{"formula": "Ga4 S1 Se2 Te1", "sg": "Cm", "xc": "r2SCAN+D3(BJ)", "unit cell volume [Å³]": 404.1, "number of atoms in the cell": 16}
{"formula": "Mn2 Ni1 Pt1", "sg": "Pmmm", "xc": "LDA", "remark": "doubtful", "unit cell volume (Z = 1) [Å³]": 45.60}
{"formula": "H-phase Ti2AlN", "xc": "GGA-PBEsol", "unit cell volume (8 atoms) [Å³]": 102.9}
{"formula": "spinel Ni3O4", "xc": "r²SCAN", "unit cell volume (Z = 8) [Å³]": 533.7}
{"formula": "Co1 Mn1 Pd2", "sg": "Pmmm", "xc": "AM05", "unit cell volume (Z = 1) [Å³]": 53.25}
{"formula": "Ir2AlSi2", "sg": "P-3m1", "xc": "MACE-MPA-0 (machine-learned potential)", "unit cell volume [Å³]": 75.48, "number of formula units Z": 1}
{"formula": "boron nitride (BN)", "sg": "Pm", "xc": "HSE", "unit cell volume (38 atoms) [Å³]": 412.7}
{"formula": "Ru3 Ta1", "sg": "P6_3/mmc", "xc": "rVV10", "unit cell volume [Å³]": 121.3, "number of formula units Z": 2}
{"formula": "C2 Hf1 Zr1", "sg": "P4/mmm", "xc": "MACE-MPA-0 (machine-learned potential)", "unit cell volume [Å³]": 51.58, "number of atoms in the cell": 4, "volume per atom [Å³]": 12.89}
{"formula": "Al1 Ga1 Sb2", "sg": "P-4m2", "xc": "revPBE+D3(BJ)", "unit cell volume [Å³]": 113.9, "number of formula units Z": 1}
{"formula": "CaSn8", "sg": "R-3m", "xc": "r²SCAN", "unit cell volume (hexagonal axes) [Å³]": 923.9, "number of formula units Z": 3, "volume per atom [Å³]": 34.22}
{"formula": "GeSi5", "sg": "Imm2", "xc": "PET-MAD-S 1.6 (machine-learned potential)", "unit cell volume [Å³]": 246.6, "number of formula units Z": 2, "volume per atom [Å³]": 20.55}